Simulation summary

Calculations on FrNaHgF$_{6}$ (P312, No. 149) with r2SCAN yield a volume of the unit cell (Z = 1) of 195.7 Å³.